Task: estimate the r2SCAN result for Sc₅MnCo₆ (Immm, orthorhombic).
Answer: Sc 3d projected DOS at the Fermi level (states/eV per Sc atom) 0.25, Mn 3d projected DOS at the Fermi level (states/eV per Mn atom) 0.29 and Co 3d projected DOS at the Fermi level (states/eV per Co atom) 0.26

Q: What does r2SCAN give for SrMgCu2Zn2 (P-3m1)?
A: The Sr 4d projected DOS at the Fermi level (states/eV per Sr atom) is 0.61, the Cu 3d projected DOS at the Fermi level (states/eV per Cu atom) is 0.064 and the Zn 3d projected DOS at the Fermi level (states/eV per Zn atom) is 0.006.

Task: estimate the r2SCAN result for Cu2AgAl2 (P4/mbm).
Answer: Cu 3d projected DOS at the Fermi level (states/eV per Cu atom) 0.063, Ag 4d projected DOS at the Fermi level (states/eV per Ag atom) 0.052 and Al 3p projected DOS at the Fermi level (states/eV per Al atom) 0.25

Task: estimate the r2SCAN result for Ta₅GaGe₂ (I4/mcm, tetragonal).
Answer: Ta 5d projected DOS at the Fermi level (states/eV per Ta atom) 0.87, Ga 4s projected DOS at the Fermi level (states/eV per Ga atom) 0.010, Ga 4p projected DOS at the Fermi level (states/eV per Ga atom) 0.13, Ge 4s projected DOS at the Fermi level (states/eV per Ge atom) 0.018 and Ge 4p projected DOS at the Fermi level (states/eV per Ge atom) 0.11

Q: What does r2SCAN give for LuAuSi (P-6m2, hexagonal)?
A: The Lu 5d projected DOS at the Fermi level (states/eV per Lu atom) is 0.19, the Lu 4f projected DOS at the Fermi level (states/eV per Lu atom) is 0.001, the Au 5d projected DOS at the Fermi level (states/eV per Au atom) is 0.044 and the Si 3p projected DOS at the Fermi level (states/eV per Si atom) is 0.14.

Task: estimate the r2SCAN result for LaRh₄B₄ (P4₂/n, tetragonal).
Answer: La 5d projected DOS at the Fermi level (states/eV per La atom) 0.31, La 4f projected DOS at the Fermi level (states/eV per La atom) 0.046, Rh 4d projected DOS at the Fermi level (states/eV per Rh atom) 0.35 and B 2p projected DOS at the Fermi level (states/eV per B atom) 0.14

Task: estimate the r2SCAN result for ZrNb₃V₈ (P3m1, trigonal).
Answer: Zr 4d projected DOS at the Fermi level (states/eV per Zr atom) 0.86, Nb 4d projected DOS at the Fermi level (states/eV per Nb atom) 0.77 and V 3d projected DOS at the Fermi level (states/eV per V atom) 1.15

Task: estimate the r2SCAN result for HfFePt2 (P4/mmm).
Answer: Hf 5d projected DOS at the Fermi level (states/eV per Hf atom) 0.25, Fe 3d projected DOS at the Fermi level (states/eV per Fe atom) 0.64 and Pt 5d projected DOS at the Fermi level (states/eV per Pt atom) 0.17

Q: What does r2SCAN give for La2Rh4PtB4 (Fmmm)?
A: The La 5d projected DOS at the Fermi level (states/eV per La atom) is 0.68, the La 4f projected DOS at the Fermi level (states/eV per La atom) is 0.089, the Rh 4d projected DOS at the Fermi level (states/eV per Rh atom) is 0.38, the Pt 5d projected DOS at the Fermi level (states/eV per Pt atom) is 0.52 and the B 2p projected DOS at the Fermi level (states/eV per B atom) is 0.17.

Task: estimate the r²SCAN+rVV10 result for Ta₂S₈I (I422, tetragonal).
Answer: Ta 5d projected DOS at the Fermi level (states/eV per Ta atom) 0.19, S 3p projected DOS at the Fermi level (states/eV per S atom) 0.034 and I 5p projected DOS at the Fermi level (states/eV per I atom) 0.10

Q: What does r2SCAN give for Ti4Sb2P (Pbam)?
A: The Ti 3d projected DOS at the Fermi level (states/eV per Ti atom) is 1.25, the Sb 5s projected DOS at the Fermi level (states/eV per Sb atom) is 0.005, the Sb 5p projected DOS at the Fermi level (states/eV per Sb atom) is 0.083 and the P 3p projected DOS at the Fermi level (states/eV per P atom) is 0.058.

Q: What does r2SCAN give for ScPtZnIn (F-43m)?
A: The Sc 3d projected DOS at the Fermi level (states/eV per Sc atom) is 0.81, the Pt 5d projected DOS at the Fermi level (states/eV per Pt atom) is 0.22, the Zn 3d projected DOS at the Fermi level (states/eV per Zn atom) is 0.012, the In 5s projected DOS at the Fermi level (states/eV per In atom) is 0.028 and the In 5p projected DOS at the Fermi level (states/eV per In atom) is 0.34.